formula & space group & theory & result \\
\hline
PbAl$_2$Si$_2$O$_8$ & P$\bar{3}$, no. 147 & DFT (PBEsol) & unit-cell volume 180.0 Å³; number of formula units Z 1 \\
Pd$_2$HfO$_6$ & Pnnm, no. 58 & DFT (r2SCAN) & unit cell volume 203.2 Å³; number of atoms in the cell 18 \\
AlPS$_2$ & P2/c, no. 13 & DFT (r2SCAN) & unit-cell volume (Z = 2) 150.2 Å³ \\
Na$_2$Zn$_2$AsP & P$\bar{6}$m2, no. 187 & DFT (r2SCAN) & unit cell volume 124.7 Å³; number of atoms in the cell 6 \\
Ru3Te5 & Pmn21 & r²SCAN+rVV10 & cell volume V (Z = 4) 709.4 Å³ \\
avogadrite (potassium fluoborate) & Pnma, no. 62 & PET-MAD-S 1.6 (machine-learned potential) & unit cell volume 320.6 Å³; number of formula units Z 4 \\
Ti$_2$MoGa & Fm$\bar{3}$m, no. 225 & DFT (r2SCAN) & volume of the conventional unit cell 249.1 Å³; number of formula units Z 4 \\
rhombohedral germanium monoselenide & R3m, no. 160 & DFT (LDA) & unit cell volume (hexagonal axes, Z = 3) 132.0 Å³ \\
WMoS2Se2 & P-6m2 & PET-OMat-S+D3(BJ) (machine-learned potential) & cell volume (6 atoms) 111.9 Å³ \\
Sr$_2$CuInO$_3$S & P4/nmm, no. 129 & DFT (PBEsol) & cell volume (16 atoms) 254.4 Å³ \\
Ca2CoPt3 & C2/m & PET-OMat-S (machine-learned potential) & unit-cell volume 215.7 Å³; number of atoms in the cell 12 \\
MnIn$_2$Se$_2$S$_2$ & R3m, no. 160 & r²SCAN+rVV10 & unit-cell volume (hexagonal axes) 519.8 Å³; number of atoms in the cell 21 \\
UIr$_2$Si$_2$ & P4/nmm, no. 129 & DFT (PBE) & volume of the unit cell (10 atoms) 167.2 Å³; volume per atom 16.72 Å³ \\
Sn3P4 & P63/m & DFT (LDA) & unit-cell volume (Z = 2) 389.9 Å³ \\
K4Pd2SO5 & Cm & optPBE-vdW & volume of the unit cell (Z = 2) 386.7 Å³; volume per atom 16.11 Å³ \\
CaSrSn$_2$O$_6$ & P4/mmm, no. 123 & DFT (PBEsol) & volume of the unit cell (10 atoms) 132.2 Å³; volume per atom 13.22 Å³ \\
silver aluminum diselenide (AgAlSe$_2$) & P$\bar{4}$m2, no. 115 & DFT (LDA) & cell volume (4 atoms) 93.76 Å³ \\
CeHfO$_2$N & Pna2$_1$, no. 33 & DFT (r2SCAN) & unit-cell volume (20 atoms) 273.6 Å³ \\
Nb$_4$VRu & P4/mmm, no. 123 & DFT (PBEsol) & unit cell volume 96.43 Å³; number of atoms in the cell 6 \\
BeCd2Se2Te & P3m1 & hybrid DFT (HSE06) & cell volume V (Z = 1) 160.5 Å³ \\
BaAgSbSe$_3$ & P2$_1$/m, no. 11 & DFT (r2SCAN) & unit-cell volume 340.8 Å³; number of formula units Z 2 \\
scheelite-type lutetium orthophosphate & - & DFT (r2SCAN) & volume of the conventional unit cell 249.6 Å³; number of atoms in the cell 24 \\
radium telluride (RaTe) & Fm$\bar{3}$m, no. 225 & DFT (r2SCAN) & unit cell volume (Z = 4) 383.2 Å³ \\
PdNiAgIn$_2$ & P3m1, no. 156 & DFT (r2SCAN) & unit cell volume (5 atoms) 90.38 Å³ \\
D019 Ti$_3$Sn & P6$_3$/mmc, no. 194 & DFT (r2SCAN) & unit cell volume 142.6 Å³; number of atoms in the cell 8 \\
Pb$_2$TeS & R$\bar{3}$m, no. 166 & WC & cell volume V (hexagonal axes) 350.3 Å³; number of formula units Z 3; volume per atom 29.19 Å³ \\
Hf2ZrS6 & C2/m & PBE+D3(BJ) & unit cell volume 389.8 Å³; number of formula units Z 2; volume per atom 21.66 Å³ \\
WMo$_4$Ni & P$\bar{1}$, no. 2 & EAM (force field) & unit cell volume 91.35 Å³; number of atoms in the cell 6; volume per atom 15.23 Å³ \\
ZnCd$_4$S$_2$Se$_3$ & R3m, no. 160 & DFT (LDA) & unit cell volume (hexagonal axes) 745.5 Å³; number of formula units Z 3 \\
cesium hexabromotantalate(V) (CsTaBr$_6$) & C2/m, no. 12 & DFT (PBEsol) & conventional cell volume 595.4 Å³; number of atoms in the cell 16 \\
AgSn$_2$InTe$_4$ & Cmmm, no. 65 & DFT (r2SCAN) & unit cell volume 472.7 Å³; number of atoms in the cell 16 \\
MgMn$_3$SSe$_3$ & P3m1, no. 156 & DFT (PBEsol) & volume of the conventional unit cell (Z = 1) 193.6 Å³ \\